Calculated properties

P21/c MoO2(010) on P42/mnm MgF2(101) by r²SCAN+rVV10 → shortest distance across 1.96 Å, interface dipole 1.30 eV